Calculated properties

r2SCAN+rVV10 predicts that trigonal Cd3W4Se8Br6 (space group P312) has a total magnetic moment per formula unit of 0.00 μB.
r2SCAN+U+rVV10 predicts that monoclinic LiMnInI4 (space group P2_1/m) has a total spin moment of 0.00 μB/formula unit.
HSE06+D3(BJ) predicts that monoclinic CuAu3F8 (space group C2/m) has a magnetic moment of 0.00 μB per formula unit.
r2SCAN gives orthorhombic Sm4Mg13Ni4Cd3 (space group Immm) (remark: 4f moments left out) a magnetic moment per formula unit of 0.00 μB.
r2SCANh gives cubic Na2NiH6 (space group Fm-3m) a net moment of 0.00 μB/formula unit.
r2SCAN predicts that tetragonal CaNb2Ir2 (space group I4/mmm) has a magnetic moment per formula unit of 0.00 μB.
PBEsol gives L12 TiCo3 (space group Pm-3m) (remark: doubtful: the run may have ended in a false, metastable or unconverged electronic or spin state) a net magnetisation per formula unit of 2.41 Bohr magnetons.
PBE gives rhombohedral Ta4Mo2RuCo (space group R-3m) (remark: another spin order may be lower) a net moment per formula unit of 1.13 μB.
r2SCAN gives tetragonal LiAlGe (space group P4/nmm) a magnetic moment per formula unit of 0.00 μB.
r2SCAN predicts that tetragonal Co5Si (space group P4/mmm) has a total magnetic moment of 7.37 μB/formula unit.
PBE gives orthorhombic H6Si2O (space group Imm2) a magnetic moment of 0.00 μB/formula unit.
r2SCAN gives hexagonal ScMnGe (space group P-62m) (remark: other calculations of this phase find no net moment) a magnetic moment of 3.56 μB per formula unit.
r2SCAN+rVV10 predicts that Li3Ti5Co3Ni2Ge5 (space group C2) has a total spin moment of 0.00 μB per formula unit.
HISS predicts that Ni3TeO6-type ScSbMn2O6 (remark: not the ground state) has a M_tot of 10.0 μB per formula unit.
r2SCAN predicts that orthorhombic RbGd2CuSeS3 (space group Cmcm) has a magnetic moment of 0.00 μB per formula unit.
r2SCAN+rVV10 predicts that rhombohedral NaMgH3 (space group R-3c) has a total spin moment of 0.00 μB/formula unit.
r2SCAN gives hexagonal Ru3Os (space group P6_3/mmc) a magnetic moment of 0.00 μB/formula unit.
HSE06 predicts that tetragonal LiMnSb (space group P4/nmm) (remark: not the ground state) has a net moment of 4.90 μB/formula unit.
r2SCAN predicts that trigonal BaRh2O6 (space group P-31m) has a net magnetisation per formula unit of 0.00 Bohr magnetons.
r2SCAN+rVV10 predicts that tetragonal Rb4Zn3F10 (space group I4/mmm) has a total spin moment of 0.00 μB/formula unit.
r2SCAN predicts that cubic ScNi4Au (space group F-43m) has a total spin moment of 1.23 μB per formula unit.
r2SCAN+rVV10 gives tetragonal Zn3BeO4 (space group I-42m) a net magnetisation per formula unit of 0.00 Bohr magnetons.
PBEsol predicts that rhombohedral YHfN2 (space group R-3m) has a M_tot of 0.00 μB per formula unit.
r2SCAN predicts that tetragonal TiNiCu (space group I4mm) has a magnetic moment of 0.00 μB/formula unit.
r2SCAN+rVV10 gives Cu2MgSiSe4 (space group Pmn21) a total spin moment per formula unit of 0.00 μB.
r2SCAN predicts that Co3Cd4Sn3 (space group Im-3m) has a net magnetic moment of 0.63 μB per formula unit.
BEEF-vdW gives La3PuBr12 (space group P-6) (remark: another spin order may be lower) a net moment per formula unit of 5.00 μB.
LDA gives Ba2ZrFeO6 (space group Fm-3m) (remark: other calculations of this phase find no net moment) a net moment per formula unit of 2.99 μB.
r2SCAN+U+rVV10 predicts that Mn(OH)Cl (space group Pnma) has a net moment per formula unit of 0.00 μB.
r2SCAN predicts that orthorhombic HfGeS3 (space group Pnma) has a magnetic moment per formula unit of 0.00 μB.
PBE predicts that Co2AlO4 spinel (remark: another spin order may be lower) has a magnetic moment of 7.00 μB/formula unit.
r2SCAN gives trigonal Sc3BN (space group P3m1) a net magnetic moment of 0.00 μB per formula unit.